Calculated properties

- Bi$_{4}$Po$_{2}$O$_{9}$Br$_{2}$ [P4mm]: r2SCAN+rVV10 hole effective mass m$_{h}$* in the (001) plane 2.0 mₑ, hole effective mass along [001] 9.4 mₑ
- YZnPO [R-3m], P on O's site, in the growth that favours it most: r2SCAN with HSE06 band edges ΔH$_{f}$ (E$_{F}$ = E$_{VBM}$ + E$_{g}$/2) 2.12 eV
- Y2Pt3PdGa2 [P3m1]: PET-OMAD-S (machine-learned potential) lowest zone-center optical phonon frequency (negative if imaginary) 63.72 cm-1
- Y$_{6}$SnSi$_{2}$Te$_{3}$ [C2/m]: r2SCAN+rVV10 Im ε$_{inter}$ at ħω = 3 eV 9.1, Im ε$_{inter}$ at ħω = 5 eV 9.7
- MoAu5P4 [P21/m]: r2SCAN+rVV10 magnetization M 0.00 μB/atom
- Ir [Fm-3m], hydrogen interstitial migration, fcc: r2SCAN energy barrier for three-dimensional migration 0.29 eV
- N substituting for Si at the MoSi$_{2}$(001)/Si(110) interface, 1.59×10¹⁴ atoms/cm²: HSE06 (remark: another sort of site lies lower; a lone dopant may differ; an idealized interface; the same calculation in r2SCAN failed its lab check) electron SBH 0.79 eV, valence-band Schottky barrier 0.36 eV
- WSi$_{2}$ [Pnma], (101) face: r2SCAN work function Φ 4.50 eV; vs lab value: WSi2 (I4/mmm): work function 4.7 eV (approximate mid-value of reported values)
- beta-AgBiSe$_{2}$, vanadium substituting for bismuth: r2SCAN with HSE06 band edges trap level E$_{t}$ − E$_{v}$ (-1/0) 0.40 eV, trap depth E$_{c}$ − E$_{t}$ (-1/0) 0.33 eV
- ordered Hf$_{0.5}$Ti$_{0.5}$O$_{2}$ [I4$_{1}$md]: r2SCAN average atomic basin volume of hafnium from Bader analysis 9.9 Å³, average atomic basin volume of titanium from Bader analysis 7.0 Å³, average atomic basin volume of oxygen from Bader analysis 13.0 Å³
- ordered Mn$_{2}$In$_{2}$Se$_{2.5}$S$_{2.5}$ [Cm]: r2SCAN+rVV10 electron mass parallel to the c-axis 0.18 mₑ, electron effective mass m$_{e}$* along the b direction 0.18 mₑ, conduction-band effective mass along the bc-plane normal 0.24 mₑ
- V$_{2}$TiMoS$_{8}$ [Pmm2], neutral molybdenum-on-vanadium antisite defect (Mo$_{V}$) (site 1 of 2), simulation box of 24 atoms: LDA D(E) averaged from about 0.4 eV below to about 0.4 eV above E$_{F}$ 0.588 states/eV per atom, net spin magnetisation per cell 0.001 μB, maximum local spin moment 0.001 μB
- Ni$_{2}$PdCu [P4/mmm]: r2SCAN unscreened plasma frequency 6.41 eV, square root of the mean-square Fermi velocity 4.99 ×10⁵ m/s, product of electrical resistivity ρ and carrier mean free path λ 7.17 ×10⁻¹⁶ Ω m², ħω_p,min 6.35 eV, maximum Drude plasma frequency 6.44 eV, ρ × λ (best axis) 7.14 ×10⁻¹⁶ Ω m²
- cubic BAs [F-43m]: r2SCAN phonon free energy at 50 K 82 meV/atom, phonon free energy at 100 K 81 meV/atom, phonon free energy at 200 K 74 meV/atom, phonon free energy at 298 K 62 meV/atom, phonon free energy at 600 K -10 meV/atom, phonon free energy at 1000 K -158 meV/atom
- SrFe$_{2}$Ga$_{9}$ [P6/mmm]: r2SCAN absorption cross section per unit volume of a small sphere in water from 400 to 700 nm 8.2 μm²/μm³, absorption cross section per unit volume of a small sphere in water from 700 to 1350 nm 2.7 μm²/μm³
- PbMnWO$_{6}$ [P312]: BEEF-vdW computed bandgap energy 1.26 eV
- TbMnSi [Pnma]: r2SCAN elastic constant C$_{44}$ 79.2 GPa, elastic constant C$_{55}$ 44.5 GPa, elastic constant C$_{66}$ 80.8 GPa
- Cd7ZnS8 [Imm2], neutral Cd vacancy (site 2 of 4), 32-atom cell: PBEsol (remark: doubtful: the moment doesn't fit the electron count, so bands are partly filled on this k-mesh) net spin magnetisation per cell 1.363 μB, maximum local spin moment 0.124 μB
- C26H20Eu2N4O18 [P-1]: r2SCAN+rVV10 shifted to the HSE06 gap energy at which direct absorption first reaches 1 per micrometre 2.81 eV, computed E$_{onset}$ − E$_{g}$ 0.01 eV, energy at which direct absorption first reaches 10 per micrometre 5.65 eV, α$_{dir}$(589 nm) 0.00 per μm, limiting efficiency of a 0.5-micrometre-thick solar cell based on the direct absorption spectrum 6.8 %
- TaNi12Ge3 [P4/mmm]: r2SCAN density 10.15 g cm⁻³, energy relative to competing phases 0 meV/atom, cohesive energy of the solid 4.98 eV atom⁻¹, DOS at the Fermi level 0.22 per eV per atom
- Sr2Au4Ga3Ge [P-4m2]: r2SCAN hyperbolic bandwidth 0.00 eV, average interband contribution to Im(ε) in the 800–2500 nm range 43
- tetragonal Ta$_{5}$Si$_{3}$: r2SCAN+rVV10 elastic shear modulus 127 GPa, Young's modulus E 322 GPa
- Mg$_{2}$Ga [P-62c], neutral gallium vacancy defect (Vac$_{Ga}$), 2b site (0, 0, 0.25), under Ga-rich conditions: r2SCAN formation energy before geometry optimization 1.18 eV
- YScN2 [P4/mmm]: r2SCAN elastic shear modulus 143 GPa, Young's modulus E 341 GPa, Poisson's ratio σ 0.19, density 5.12 g cm⁻³, bulk modulus B 186 GPa, elastic anisotropy index Aᵁ 0.01
- SrPdSn$_{3}$ [I4mm]: r2SCAN V$_{zz}$ at the Sr nucleus 1.53 ×10²¹ V/m², EFG asymmetry parameter η at the Sr site 0.00, magnitude of e²qQ/h at the Sr site 11.3 MHz, highest Sr NQR frequency 1.88 MHz
- Cu2InAlSe4 [I-4], electrons: r2SCAN + spin-orbit coupling (remark: The undoped crystal's own electrons and holes change the coefficient by 10 μV/K or more up to 10¹⁸ per cm³ at 900 K, and the second set's often at heavier doping and lower temperature too. Those values hang on the gap, and on giving electrons and holes the same relaxation time. r2SCAN usually makes a gap too narrow. HSE06 gives these bands a gap of 1.42 eV) (PF/τ)_max (300 K) 1.2 ×10¹⁰ W/(m K² s), (PF/τ)_max (600 K) 3.4 ×10¹⁰ W/(m K² s), (PF/τ)_max (900 K) 6.4 ×10¹⁰ W/(m K² s)
- Cu$_{5}$Zn$_{4}$Al [P-3m1]: r2SCAN bulk modulus 130 GPa
- Mg2Pd4CdTl [Pbam], (201) surface: RPBE (remark: on (201), next to Pd) activation barrier E$_{a}$ for dissociating gaseous H$_{2}$ on the surface, calculated with the RPBE functional 0.312 eV, RPBE transition-state energy for H$_{2}$ dissociation 0.31 eV, DFT-RPBE energy of side-by-side H$_{2}$ dissociation products -0.26 eV
- monoclinic C12H9EuN2O8 [Cc, monoclinic]: r2SCAN+rVV10 convex hull distance ΔE$_{hull}$ 171 meV/atom, cohesive energy of the solid 5.36 eV atom⁻¹, density 2.33 g cm⁻³
- La$_{4}$N [Pm-3m]: r2SCAN (remark: the magnetic order is undecided) magnetization M 0.00 μB/atom
- CaLa$_{2}$CrO$_{6}$ [R-3]: MACE-MPA-0 (machine-learned potential) (remark: without LO-TO splitting) maximum zone-center phonon frequency (no LO-TO splitting) 614 cm-1
- LaCoAl3 [Pnma]: r2SCAN magnitude of e²qQ/h at the Co site 19.9 MHz, highest Co NQR frequency 3.87 MHz